We ran r2SCAN on BaLaZnNbO₆ (space group No. 1) (remark: signs depend on the cell's orientation) and found that its Pockels coefficient (r13) is 2.89 pm/V, its Pockels coefficient (r12) is -2.76 pm/V, its Pockels coefficient (r21) is 2.71 pm/V, its Pockels coefficient (r63) is -1.31 pm/V, its Pockels coefficient (r52) is -1.10 pm/V and its Pockels coefficient (r31) is -1.05 pm/V.